Computed values

ZnO (F-43m); HISS; volume of the unit cell 93.54 Å³; number of atoms in the cell 8; volume per atom 11.69 Å³
Cu$_{3}$Sr$_{2}$O$_{5}$ (Immm); DFT-PBEsol; volume of the unit cell 245.0 Å³; number of atoms in the cell 20
chalcopyrite CdSiAs2 (I-42d); HSEsol; volume of the unit cell 373.3 Å³; number of atoms in the cell 16
C18H16O4S2 (P21/c); rVV10; volume of the unit cell 786.2 Å³; number of formula units Z 2
rhombohedral InSe; MACE-MPA-0+D3(BJ) (machine-learned potential); volume of the unit cell (hexagonal axes, Z = 6) 362.2 Å³
KInSn (Pnma); DFT (r2SCAN); volume of the unit cell 377.2 Å³; number of formula units Z 4; volume per atom 31.43 Å³
AgZn$_{2}$CoMg$_{2}$ (C2/m); hybrid DFT (HSE06); volume of the unit cell 191.2 Å³; number of atoms in the cell 12
Be$_{3}$MgKF$_{9}$ (R3); DFT (r2SCAN); volume of the unit cell (hexagonal axes) 593.0 Å³; number of formula units Z 3; volume per atom 14.12 Å³